Simulation summary

crystal  space group  theory  E_form [eV atom⁻¹]
CuCdGaS3  Cm  r2SCAN meta-GGA  -0.7